Simulation summary

Compound & Space group & Method & Remark & Result \\
\hline
GePdS & No. 198 & r²SCAN+rVV10 & - & volume of the conventional unit cell (12 atoms) 204.8 Å³ \\
cesium copper oxide (CsCuO) & No. 63 & HSE06 & - & unit cell volume (Z = 4) 324.1 Å³ \\
strontium manganese arsenide (SrMn2As2) & No. 62 & r2SCAN & - & conventional cell volume (Z = 4) 450.0 Å³ \\
zinc zirconium titanium nitride (Zn3ZrTi2N6) & No. 157 & PBEsol & - & unit cell volume 131.8 Å³; number of formula units Z 1; volume per atom 10.99 Å³ \\
C8H26Al2N4 & No. 2 & rVV10 & doubtful: the cell isn't fully relaxed & unit-cell volume (Z = 1) 328.3 Å³ \\
thallium iron telluride (TlFeTe2) & No. 15 & r²SCAN+rVV10 & - & cell volume (Z = 16) 2037 Å³ \\
chromium iron aluminum boride (CrFe2AlB4) & No. 47 & PBEsol & - & conventional cell volume (8 atoms) 66.48 Å³ \\
CaMg2Bi2 intermetallic & No. 164 & WC & - & volume of the conventional unit cell (Z = 1) 147.5 Å³ \\
SbS2H & R3m & HSE06+D3(BJ) & - & volume of the unit cell (hexagonal axes) 179.7 Å³; number of atoms in the cell 12 \\
D022 Al3V & No. 139 & BLYP & - & unit cell volume 121.4 Å³; number of atoms in the cell 8 \\
scandium nickel germanide (Sc5Ni2Ge) & No. 140 & r2SCAN & - & cell volume (Z = 4) 598.7 Å³ \\
Zr2TcRh intermetallic & No. 225 & r2SCAN & - & cell volume V (Z = 4) 281.3 Å³ \\
As3In4P & No. 38 & GFN1-xTB (tight binding) & - & volume of the unit cell (16 atoms) 442.6 Å³ \\
GeP4Rb4Se12 & No. 29 & optB88-vdW & - & cell volume 2526 Å³; number of formula units Z 4 \\
indium gallium aluminum phosphide (In3Ga2AlP6) & No. 156 & PET-MAD-S 1.6 (machine-learned potential) & - & unit-cell volume 275.9 Å³; number of atoms in the cell 12; volume per atom 23.00 Å³ \\
vanadium nitride (V3N) & No. 182 & r2SCAN & - & unit cell volume (8 atoms) 90.85 Å³; volume per atom 11.36 Å³ \\
Cd2PbS2Te & No. 119 & SevenNet-l3i5 (machine-learned potential) & - & unit cell volume 393.3 Å³; number of atoms in the cell 12 \\
ClI7Nb3 & No. 156 & r²SCAN+rVV10 & - & volume of the conventional unit cell (11 atoms) 341.6 Å³; volume per atom 31.05 Å³ \\
WP2 & Cmc21 & PBEsol & - & unit cell volume 174.2 Å³; number of atoms in the cell 12 \\
Au2HfAl intermetallic & No. 225 & r2SCAN & - & unit-cell volume (Z = 4) 284.0 Å³ \\
HfS4Se2Sn2 & No. 164 & optB86b-vdW & - & cell volume (Z = 1) 214.2 Å³ \\
Cd3Cu3S3Se2Te & No. 8 & SevenNet-l3i5 (machine-learned potential) & - & conventional cell volume 575.4 Å³; number of atoms in the cell 24 \\
Y2Zr4Pt5Rh intermetallic & No. 139 & PET-MAD-S 1.6 (machine-learned potential) & - & unit-cell volume (24 atoms) 469.8 Å³; volume per atom 19.57 Å³ \\
lanthanum magnesium nickel oxide (La2MgNiO6) & No. 12 & r²SCAN+U & - & unit cell volume (20 atoms) 228.0 Å³ \\
laitakarite (Bi4SSe2) & - & r²SCAN+D4 & - & unit cell volume (hexagonal axes, 21 atoms) 634.8 Å³ \\
SrPd2SiP & I4mm & PBEsol & - & volume of the unit cell 175.0 Å³; number of formula units Z 2 \\
MgO6Sb2 & No. 162 & MACE-MPA-0 (machine-learned potential) & - & unit-cell volume 109.5 Å³; number of formula units Z 1 \\
CoPdGa2 intermetallic & No. 225 & r2SCAN & - & conventional cell volume 216.2 Å³; number of atoms in the cell 16 \\
cesium silver fluoride (CsAgF2) & No. 166 & PET-MAD-S 1.6+D3(BJ) (machine-learned potential) & - & unit cell volume (hexagonal axes) 346.3 Å³; number of atoms in the cell 12 \\
palladium copper sulfide (PdCuS2) & No. 53 & r²SCAN+SOC & - & unit-cell volume 146.8 Å³; number of formula units Z 2 \\
lutetium copper silicide (LuCuSi) & No. 194 & r2SCAN & - & unit cell volume 104.6 Å³; number of atoms in the cell 6; volume per atom 17.43 Å³ \\
MgSb2Si & No. 33 & PET-OMAD-S (machine-learned potential) & - & cell volume V (Z = 4) 477.9 Å³; volume per atom 29.87 Å³ \\